First-principles data

compound & symmetry & system & measured & theory & remark & result \\
\hline
Ag$_{2}$AcBSeS$_{3}$ & P1, no. 1 & - & - & HSE06 & doubtful & energy of mixing from AcAg2BS4 and AcAg2BSe4 in the I222 structure 3.781 meV/atom \\
IrRuMgO$_{6}$ & P$\bar{3}$1c, no. 163 & - & - & r2SCAN & - & elastic constant (C11) 378 GPa; elastic constant (C12) 148 GPa; elastic constant (C13) 169 GPa; elastic constant (C33) 278 GPa; elastic constant (C44) 172 GPa; elastic constant (C15) -15.2 GPa \\
BaGe2I6 & R-3m & - & - & r2SCAN+rVV10 & - & electron effective mass 0.35 electron masses \\
Ir$_{3}$Ta$_{2}$MgSb$_{3}$ & Cc, no. 9 & point defect $\mathrm{H_{i}}$ & - & r2SCAN with HSE06 band edges & - & transition level above valence band (+1/-1) 1.09 eV; transition level below conduction band (+1/-1) 0.43 eV \\
wurtzite zinc sulphide & P6$_{3}$mc, no. 186 & - & band gap 3.91 eV (2H, 2 K, gap at Gamma) & optB86b-vdW & - & calculated smallest direct gap 2.099 eV \\
Ba$_{3}$BO$_{3}$P & P6$_{3}$/mmc, no. 194 & hole trapped by its own lattice distortion & - & r2SCAN & no self-trapped carrier was found & trapping energy 0.00 eV \\
C$_{5}$H$_{8}$Cl$_{3}$GaN$_{2}$ & C2/c, no. 15 & - & - & r2SCAN+rVV10 & - & energy above hull 182 meV/atom; cohesive energy 4.27 eV/atom; density 1.91 g/cm³ \\
InRh$_{4}$La$_{2}$Sb$_{3}$ & P$\bar{4}$m2, no. 115 & - & - & r2SCAN & - & states at the Fermi level 0.55 per eV per atom \\
monoclinic vanadium(III) oxide & - & - & - & r2SCAN+U & the magnetic order is undecided & magnetic moment 0.00 μB per atom \\
CuTiBaAs$_{2}$ & I$\bar{4}$m2, no. 119 & - & - & r2SCAN & - & unscreened plasma energy of free electrons 2.15 eV; least unscreened plasma energy over polarisations 1.49 eV; lowest plasmon 11.94 eV; sunlight absorbed by an opaque piece 66 %; daylight through a 10 nm film 41 %; width of hyperbolic range 0.00 eV \\
cubic perovskite barium bismuthate & - & - & - & r2SCAN & - & root-mean-square Fermi velocity 8.10 10⁵ m/s \\
RbCdCO$_{3}$F (0001) surface & P$\bar{6}$m2, no. 187 & terminated by half a plane of RbF, with CdCO$_{3}$ beneath & - & r2SCAN & - & outer atoms move out from slab middle (Rb) 0.02 Å; outer atoms move out from slab middle (F) -0.18 Å \\
PtRhFeW & I$\bar{4}$m2, no. 119 & - & - & r2SCAN & - & field gradient's asymmetry (W) 0.00; field gradient Vzz (Fe) 3.50 ×10²¹ V/m²; field gradient's asymmetry (Fe) 0.00; field gradient Vzz (Rh) -1.16 ×10²¹ V/m²; field gradient's asymmetry (Rh) 0.00 \\
Ga$_{2}$MnNb & P4/mmm, no. 123 & - & - & r2SCAN & - & states at the Fermi level per eV per atom of its element (Nb 4d) 0.45; states at the Fermi level per eV per atom of its element (Mn 3d) 0.38; states at the Fermi level per eV per atom of its element (Ga 4s) 0.020; states at the Fermi level per eV per atom of its element (Ga 4p) 0.11 \\
GaTaZrC & P$\bar{6}$m2, no. 187 & - & - & r2SCAN & - & plasma frequency 3.36 eV; rms Fermi velocity 4.33 ×10⁵ m/s; resistivity times mean free path 20.7 ×10⁻¹⁶ Ω m²; lowest plasma frequency 2.77 eV; highest plasma frequency 3.62 eV; resistivity times mean free path along best axis 18.9 ×10⁻¹⁶ Ω m² \\
TiTaNbIr & F-43m & - & - & RPA@r2SCAN & - & formation energy -0.50 eV per atom \\
C$_{20}$H$_{42}$S$_{2}$ & P$\bar{1}$, no. 2 & - & - & r2SCAN+rVV10 & - & field gradient Vzz (S) -24.0 ×10²¹ V/m²; field gradient's asymmetry (S) 0.65; quadrupole coupling size (S) 40.2 MHz; highest NQR line (S) 21.5 MHz \\
DyLiO$_{2}$ & Pnma, no. 62 & electron transport & - & HSE06 & - & Seebeck coefficient at 600 K (doping 1e+18 per cm³) -631 μV/K; Seebeck coefficient at 600 K (doping 1e+19 per cm³) -434 μV/K; Seebeck coefficient at 600 K (doping 1e+20 per cm³) -245 μV/K; Seebeck coefficient at 600 K (doping 1e+21 per cm³) -94 μV/K \\
α-manganese telluride & - & at 300 K & - & r2SCAN+rVV10 & - & cubic forces at classical thermal displacements percent of harmonic 23; four phonon percent of heat carrying phonons scattering 14; tunnelling percent of conductivity 8 \\
LaZn on top of 3C-SiC(110) & - & - & - & r2SCAN with HSE06 band edges & this method failed its lab check & electron barrier 0.59 eV; hole barrier 1.64 eV \\
WV$_{3}$S$_{6}$ & P6$_{3}$22, no. 182 & - & - & r2SCAN & - & calculated band gap 0.08 eV \\
BiYCa$_{2}$O$_{6}$ & R3, no. 146 & - & - & r2SCAN & - & static dielectric constant 13.6 \\
δ-TaN & Fm-3m & dilute Mn solute & - & r2SCAN & it replaces Ta & heat of solution at saturation -0.77 eV; change of volume -2.0 Å³ per solute atom; solute moment 3.9 μB \\
RbGeH$_{2}$ & C2, no. 5 & - & - & PBEsol & - & static dielectric constant 6.0 \\